{"formula": "ZrRhIn5", "sg": "No. 123", "xc": "r2SCAN meta-GGA", "unscreened free-electron (Drude) plasma energy [eV]": 4.91, "lowest bare plasma energy over all polarisations [eV]": 3.64, "first (lowest) plasmon energy [eV]": 12.75, "solar absorptance of an opaque sample [%]": 43, "visible light transmission (VLT) through a 10 nm film [%]": 20, "width of the hyperbolic frequency range [eV]": 0.00}
{"formula": "TiTa2Sn", "sg": "P4/mmm", "xc": "r2SCAN meta-GGA", "unscreened free-electron (Drude) plasma energy [eV]": 3.88, "lowest bare plasma energy over all polarisations [eV]": 3.57, "first (lowest) plasmon energy [eV]": 18.93, "solar absorptance of an opaque sample [%]": 41, "visible light transmission (VLT) through a 10 nm film [%]": 21, "width of the hyperbolic frequency range [eV]": 0.00}
{"formula": "Y3Mg3PdAu2", "sg": "No. 189", "xc": "r2SCAN meta-GGA", "unscreened free-electron (Drude) plasma energy [eV]": 3.81, "lowest bare plasma energy over all polarisations [eV]": 3.18, "first (lowest) plasmon energy [eV]": 9.66, "localized surface plasmon resonance quality factor −ε1/ε2 at 633 nm": 0.42, "solar absorptance of an opaque sample [%]": 35, "visible light transmission (VLT) through a 10 nm film [%]": 29}
{"formula": "PrNi2As2", "sg": "No. 129", "xc": "r2SCAN meta-GGA", "unscreened free-electron (Drude) plasma energy [eV]": 3.93, "lowest bare plasma energy over all polarisations [eV]": 3.17, "first (lowest) plasmon energy [eV]": 17.06, "solar absorptance of an opaque sample [%]": 45, "visible light transmission (VLT) through a 10 nm film [%]": 26, "width of the hyperbolic frequency range [eV]": 0.00}
{"formula": "Y8Bi3Te4Se", "sg": "No. 166", "xc": "r²SCAN+rVV10", "unscreened free-electron (Drude) plasma energy [eV]": 3.19, "lowest bare plasma energy over all polarisations [eV]": 3.11, "first (lowest) plasmon energy [eV]": 15.56, "solar absorptance of an opaque sample [%]": 58, "visible light transmission (VLT) through a 10 nm film [%]": 51, "width of the hyperbolic frequency range [eV]": 0.00}
{"formula": "RhPd3Sn4", "sg": "No. 6", "xc": "r2SCAN meta-GGA", "unscreened free-electron (Drude) plasma energy [eV]": 4.42, "lowest bare plasma energy over all polarisations [eV]": 3.48, "first (lowest) plasmon energy [eV]": 15.20, "solar absorptance of an opaque sample [%]": 43, "visible light transmission (VLT) through a 10 nm film [%]": 21, "width of the hyperbolic frequency range [eV]": 0.00}
{"formula": "NiPtCuAl", "sg": "No. 216", "xc": "r2SCAN meta-GGA", "unscreened free-electron (Drude) plasma energy [eV]": 6.39, "first (lowest) plasmon energy [eV]": 18.27, "localized surface plasmon resonance quality factor −ε1/ε2 at 633 nm": 0.26, "solar absorptance of an opaque sample [%]": 36, "visible light transmission (VLT) through a 10 nm film [%]": 29, "average interband contribution to Im(ε) in the 800–2500 nm range": 21}
{"formula": "SrCaPt2", "sg": "No. 187", "xc": "r2SCAN meta-GGA", "unscreened free-electron (Drude) plasma energy [eV]": 3.98, "lowest bare plasma energy over all polarisations [eV]": 2.64, "first (lowest) plasmon energy [eV]": 7.94, "solar absorptance of an opaque sample [%]": 55, "visible light transmission (VLT) through a 10 nm film [%]": 61, "width of the hyperbolic frequency range [eV]": 0.00}
{"formula": "Ta5VW6", "sg": "No. 71", "xc": "r2SCAN meta-GGA", "unscreened free-electron (Drude) plasma energy [eV]": 7.29, "lowest bare plasma energy over all polarisations [eV]": 6.98, "localized surface plasmon resonance quality factor −ε1/ε2 at 633 nm": 0.15, "solar absorptance of an opaque sample [%]": 35, "visible light transmission (VLT) through a 10 nm film [%]": 24, "width of the hyperbolic frequency range [eV]": 0.00}
{"formula": "AuZn2Ga", "sg": "No. 11", "xc": "r2SCAN meta-GGA", "unscreened free-electron (Drude) plasma energy [eV]": 7.14, "lowest bare plasma energy over all polarisations [eV]": 6.55, "first (lowest) plasmon energy [eV]": 12.92, "localized surface plasmon resonance quality factor −ε1/ε2 at 633 nm": 0.53, "solar absorptance of an opaque sample [%]": 26, "visible light transmission (VLT) through a 10 nm film [%]": 15}
{"formula": "V4W3Mo4", "sg": "I4/mmm", "xc": "r2SCAN meta-GGA", "unscreened free-electron (Drude) plasma energy [eV]": 6.34, "lowest bare plasma energy over all polarisations [eV]": 5.61, "first (lowest) plasmon energy [eV]": 11.85, "localized surface plasmon resonance quality factor −ε1/ε2 at 633 nm": 0.07, "solar absorptance of an opaque sample [%]": 35, "visible light transmission (VLT) through a 10 nm film [%]": 17}
{"formula": "Y2IrPdGa4", "sg": "No. 38", "xc": "r2SCAN meta-GGA", "unscreened free-electron (Drude) plasma energy [eV]": 4.28, "lowest bare plasma energy over all polarisations [eV]": 3.59, "first (lowest) plasmon energy [eV]": 14.26, "localized surface plasmon resonance quality factor −ε1/ε2 at 633 nm": 0.02, "solar absorptance of an opaque sample [%]": 45, "visible light transmission (VLT) through a 10 nm film [%]": 29}
{"formula": "LaCu", "sg": "Pnma", "xc": "r2SCAN meta-GGA", "unscreened free-electron (Drude) plasma energy [eV]": 2.69, "lowest bare plasma energy over all polarisations [eV]": 2.43, "first (lowest) plasmon energy [eV]": 10.94, "localized surface plasmon resonance quality factor −ε1/ε2 at 633 nm": 0.59, "solar absorptance of an opaque sample [%]": 37, "visible light transmission (VLT) through a 10 nm film [%]": 29}
{"formula": "Mg3PdPt2Ga3", "sg": "No. 189", "xc": "r2SCAN meta-GGA", "unscreened free-electron (Drude) plasma energy [eV]": 5.51, "lowest bare plasma energy over all polarisations [eV]": 5.12, "first (lowest) plasmon energy [eV]": 14.73, "localized surface plasmon resonance quality factor −ε1/ε2 at 633 nm": 0.83, "solar absorptance of an opaque sample [%]": 27, "visible light transmission (VLT) through a 10 nm film [%]": 25}
{"formula": "V3FeRu4", "sg": "No. 166", "xc": "r2SCAN meta-GGA", "unscreened free-electron (Drude) plasma energy [eV]": 3.37, "lowest bare plasma energy over all polarisations [eV]": 3.20, "first (lowest) plasmon energy [eV]": 10.66, "solar absorptance of an opaque sample [%]": 37, "visible light transmission (VLT) through a 10 nm film [%]": 11, "width of the hyperbolic frequency range [eV]": 0.00}
{"formula": "Sr2ScRh4Sn3", "sg": "P-4m2", "xc": "r2SCAN meta-GGA", "unscreened free-electron (Drude) plasma energy [eV]": 3.07, "lowest bare plasma energy over all polarisations [eV]": 2.47, "first (lowest) plasmon energy [eV]": 12.76, "solar absorptance of an opaque sample [%]": 46, "visible light transmission (VLT) through a 10 nm film [%]": 29, "width of the hyperbolic frequency range [eV]": 0.00}
{"formula": "SrPt6B4", "sg": "No. 164", "xc": "r2SCAN meta-GGA", "unscreened free-electron (Drude) plasma energy [eV]": 4.26, "lowest bare plasma energy over all polarisations [eV]": 4.07, "first (lowest) plasmon energy [eV]": 15.82, "localized surface plasmon resonance quality factor −ε1/ε2 at 633 nm": 0.14, "solar absorptance of an opaque sample [%]": 48, "visible light transmission (VLT) through a 10 nm film [%]": 35}
{"formula": "GeTeSe", "sg": "No. 25", "xc": "r²SCAN+rVV10", "unscreened free-electron (Drude) plasma energy [eV]": 2.85, "lowest bare plasma energy over all polarisations [eV]": 2.33, "first (lowest) plasmon energy [eV]": 1.32, "extent of the optically clear region above the plasmon energy [eV]": 0.29, "solar absorptance of an opaque sample [%]": 67, "visible light transmission (VLT) through a 10 nm film [%]": 48}
{"formula": "YMoB3", "sg": "P21/m", "xc": "r2SCAN meta-GGA", "unscreened free-electron (Drude) plasma energy [eV]": 3.41, "lowest bare plasma energy over all polarisations [eV]": 3.01, "first (lowest) plasmon energy [eV]": 19.55, "solar absorptance of an opaque sample [%]": 47, "visible light transmission (VLT) through a 10 nm film [%]": 27, "width of the hyperbolic frequency range [eV]": 0.00}
{"formula": "Pd6Sn2As", "sg": "No. 189", "xc": "r2SCAN meta-GGA", "unscreened free-electron (Drude) plasma energy [eV]": 4.26, "first (lowest) plasmon energy [eV]": 14.27, "localized surface plasmon resonance quality factor −ε1/ε2 at 633 nm": 0.26, "solar absorptance of an opaque sample [%]": 40, "visible light transmission (VLT) through a 10 nm film [%]": 22, "width of the hyperbolic frequency range [eV]": 0.00}
{"formula": "SrAu2Ga5", "sg": "No. 71", "xc": "r2SCAN meta-GGA", "unscreened free-electron (Drude) plasma energy [eV]": 5.20, "lowest bare plasma energy over all polarisations [eV]": 4.62, "first (lowest) plasmon energy [eV]": 12.91, "localized surface plasmon resonance quality factor −ε1/ε2 at 633 nm": 0.43, "solar absorptance of an opaque sample [%]": 31, "visible light transmission (VLT) through a 10 nm film [%]": 17}
{"formula": "Y3Al2Si4", "sg": "No. 12", "xc": "r2SCAN meta-GGA", "unscreened free-electron (Drude) plasma energy [eV]": 4.08, "lowest bare plasma energy over all polarisations [eV]": 3.42, "first (lowest) plasmon energy [eV]": 15.29, "localized surface plasmon resonance quality factor −ε1/ε2 at 633 nm": 0.32, "solar absorptance of an opaque sample [%]": 38, "visible light transmission (VLT) through a 10 nm film [%]": 23}
{"formula": "Sc6CO3N2", "sg": "No. 12", "xc": "r2SCAN meta-GGA", "unscreened free-electron (Drude) plasma energy [eV]": 5.06, "lowest bare plasma energy over all polarisations [eV]": 4.78, "first (lowest) plasmon energy [eV]": 1.97, "extent of the optically clear region above the plasmon energy [eV]": 0.63, "localized surface plasmon resonance quality factor −ε1/ε2 at 633 nm": 0.07, "solar absorptance of an opaque sample [%]": 46}
{"formula": "CaLa3Rh", "sg": "Pm-3m", "xc": "r2SCAN meta-GGA", "unscreened free-electron (Drude) plasma energy [eV]": 3.00, "first (lowest) plasmon energy [eV]": 9.81, "localized surface plasmon resonance quality factor −ε1/ε2 at 633 nm": 0.30, "solar absorptance of an opaque sample [%]": 41, "visible light transmission (VLT) through a 10 nm film [%]": 33, "average interband contribution to Im(ε) in the 800–2500 nm range": 35}